First-principles data

formula, symmetry, case, theory, remark, result
ordered YAgTe₁.₅Se₀.₅, "Cm, monoclinic", hole carriers, r²SCAN with spin–orbit coupling, "The undoped crystal's own electrons and holes change the coefficient by 10 μV/K or more up to 10¹⁸ per cm³ at 900 K, and the second set's often at heavier doping and lower temperature too. Those values hang on the gap, and on giving electrons and holes the same relaxation time. r2SCAN usually makes a gap too narrow. HSE06 gives these bands a gap of 1.23 eV", "S (900 K, doping 1e+18 cm⁻³) 493 uV/K; S (900 K, doping 1e+19 cm⁻³) 351 uV/K; S (900 K, doping 1e+20 cm⁻³) 183 uV/K; S (900 K, doping 1e+21 cm⁻³) 105 uV/K"
α-Si₃N₄, "P31c, trigonal", n-type carriers, HSE06 with spin–orbit coupling, -, "S (900 K, doping 1e+18 cm⁻³) -683 uV/K; S (900 K, doping 1e+19 cm⁻³) -485 uV/K; S (900 K, doping 1e+20 cm⁻³) -291 uV/K; S (900 K, doping 1e+21 cm⁻³) -128 uV/K"
defect chalcopyrite HgGa2S4, I-4, electrons, r²SCAN with spin–orbit coupling, -, "S (900 K, doping 1e+18 cm⁻³) -449 uV/K; S (900 K, doping 1e+19 cm⁻³) -257 uV/K; S (900 K, doping 1e+20 cm⁻³) -104 uV/K"
ordered Cd₀.₇₅Zn₀.₂₅Te, "I4̄2m, tetragonal", n-type carriers, HSE06 with spin–orbit coupling, -, "S (900 K, doping 1e+18 cm⁻³) -355 uV/K; S (900 K, doping 1e+19 cm⁻³) -174 uV/K"
Mo₂RuSe₄, "P1̄, triclinic", hole carriers, HSE06 with spin–orbit coupling, -, "S (900 K, doping 1e+18 cm⁻³) 424 uV/K; S (900 K, doping 1e+19 cm⁻³) 413 uV/K; S (900 K, doping 1e+20 cm⁻³) 232 uV/K; S (900 K, doping 1e+21 cm⁻³) 99 uV/K"
Zn₃TeSe₂, "Cc, monoclinic", n-type carriers, r²SCAN with spin–orbit coupling, -, "S (900 K, doping 1e+18 cm⁻³) -375 uV/K; S (900 K, doping 1e+19 cm⁻³) -190 uV/K; S (900 K, doping 1e+20 cm⁻³) -69 uV/K"
Ag₂GeF₆, "P2₁/c, monoclinic", n-type carriers, r²SCAN with spin–orbit coupling, -, "S (900 K, doping 1e+18 cm⁻³) -545 uV/K; S (900 K, doping 1e+19 cm⁻³) -348 uV/K; S (900 K, doping 1e+20 cm⁻³) -164 uV/K"
monoclinic CoSb2, P21/c, electrons, HSE06 with spin–orbit coupling, -, "S (900 K, doping 1e+18 cm⁻³) 4 uV/K; S (900 K, doping 1e+19 cm⁻³) 3 uV/K; S (900 K, doping 1e+20 cm⁻³) -8 uV/K; S (900 K, doping 1e+21 cm⁻³) -73 uV/K"
BiYO₄, "I4₁/a, tetragonal", n-type carriers, r²SCAN with spin–orbit coupling, -, "S (900 K, doping 1e+18 cm⁻³) -524 uV/K; S (900 K, doping 1e+19 cm⁻³) -328 uV/K; S (900 K, doping 1e+20 cm⁻³) -152 uV/K"
ordered Ba₁.₅Sr₀.₅YSbO₆, "R3, rhombohedral", hole carriers, HSE06 with spin–orbit coupling, -, "S (900 K, doping 1e+18 cm⁻³) 836 uV/K; S (900 K, doping 1e+19 cm⁻³) 638 uV/K; S (900 K, doping 1e+20 cm⁻³) 440 uV/K; S (900 K, doping 1e+21 cm⁻³) 242 uV/K"
Bi₂O₆Se, "Ccce, orthorhombic", n-type carriers, r²SCAN with spin–orbit coupling, -, "S (900 K, doping 1e+18 cm⁻³) -578 uV/K; S (900 K, doping 1e+19 cm⁻³) -381 uV/K; S (900 K, doping 1e+20 cm⁻³) -193 uV/K; S (900 K, doping 1e+21 cm⁻³) -51 uV/K"
3R-GaSe, -, n-type carriers, HSE06 with spin–orbit coupling, -, "S (900 K, doping 1e+18 cm⁻³) -685 uV/K; S (900 K, doping 1e+19 cm⁻³) -487 uV/K; S (900 K, doping 1e+20 cm⁻³) -293 uV/K; S (900 K, doping 1e+21 cm⁻³) -118 uV/K"